DFT results

At the PBEsol+DMFT level, the (010) surface of La3FeAu (space group C2/m) (3.8 Å film) shows a linear specific heat coefficient γ of 9.810 mJ/(mol K²).
According to DFT-r2SCAN, Ca2NiZn4Ga3 (space group P-4m2) has an E_above_hull of 93 meV atom⁻¹, a crystal binding energy relative to isolated atoms of 2.65 eV atom⁻¹, a DOS at EF of 0.43 per eV per atom, an unenhanced Sommerfeld coefficient γ of 10.1 mJ/(mol K²) and a ρ of 5.58 g cm⁻³.
According to DFT-r2SCAN, MgSc6Se8 (space group Fm-3m) has an E_above_hull of 26 meV atom⁻¹, a crystal binding energy relative to isolated atoms of 4.91 eV atom⁻¹, a DOS at EF of 0.34 per eV per atom, an unenhanced Sommerfeld coefficient γ of 11.9 mJ/(mol K²) and a ρ of 4.77 g cm⁻³.
According to DFT-r2SCAN, CoRh3 (space group P-6m2) has an E_above_hull of 42 meV atom⁻¹, a crystal binding energy relative to isolated atoms of 5.23 eV atom⁻¹, a DOS at EF of 1.11 per eV per atom, an unenhanced Sommerfeld coefficient γ of 10.52 mJ/(mol K²) and a ρ of 11.56 g cm⁻³.